DFT results

| compound | symmetry | functional | result |
|---|---|---|---|
| CaCoSn | P4/nmm | DFT-r2SCAN | unit cell volume (6 atoms) 139.0 Å³ |
| Sc2O2S (scandium oxysulphide) | P6_3/mmc, hexagonal | DFT-HSE06 | cell volume V (Z = 2) 134.5 Å³ |
| NiCu2Pt | P4/mmm, tetragonal | EAM (force field) | volume of the conventional unit cell 46.77 Å³; number of atoms in the cell 4; volume per atom 11.69 Å³ |
| CaTiN2 | Pmmn | DFT-HSE06 | unit cell volume (Z = 2) 106.5 Å³; volume per atom 13.31 Å³ |
| Cu (copper) | Fm-3m, cubic | revPBE | cell volume V (4 atoms) 49.02 Å³ |
| Sr9Cu2Zn4O14 | C2/m | DFT-HSE06 | unit cell volume 896.1 Å³; number of formula units Z 2; volume per atom 15.45 Å³ |
| Ta3W2CN4 | P3m1 | DFT-PBEsol | cell volume V (10 atoms) 105.0 Å³ |
| Nb3Ru | Pm-3n, cubic | DFT-r2SCAN | unit cell volume 135.9 Å³; number of atoms in the cell 8 |